First-principles data

- AlZnCsF₆ in Imma, No. 74: HSE06 calculated VBM–CBM gap 7.56 eV
- Al₂ScN₃ in P3m1, No. 156: PBE0 calculated VBM–CBM gap 4.91 eV
- rhombohedral NaN₃, -0.8% (0001) biaxial strain: HSE06@PBE calculated VBM–CBM gap 5.25 eV
- Fe₂BaSe₄ in I-4, No. 82: r²SCAN+rVV10 calculated VBM–CBM gap 0.56 eV
- AlAs: GW (G₀W₀@PBE) calculated VBM–CBM gap 1.98 eV [lab value: band gap = 2.15 eV (zincblende, 298 K)]
- Tc₂W₂NaK₃O₁₂ in P6₃/mmc, No. 194: r²SCAN+rVV10 calculated VBM–CBM gap 0.76 eV
- YOBr₃ in Cmc2₁, No. 36, start: r²SCAN: GW (G₀W₀@r²SCAN) calculated VBM–CBM gap 3.35 eV
- AgTe in P21/c, start: r²SCAN: GW (G₀W₀@r²SCAN) calculated VBM–CBM gap 0.91 eV [lab value: AgTe (orthorhombic, Pnma): band gap = 0.73 eV]
- CuNaSiS₃ in P2₁, No. 4: HSE06 calculated VBM–CBM gap 3.43 eV
- Ge₂SiO₆ in C2/m, No. 12: HSE06 calculated VBM–CBM gap 4.61 eV
- AlInCd₂S₄ in I-42m, No. 121: HSE06 calculated VBM–CBM gap 1.02 eV
- BiTh₂LaSb₂ in P-3m1, No. 164: r²SCAN calculated VBM–CBM gap 0.00 eV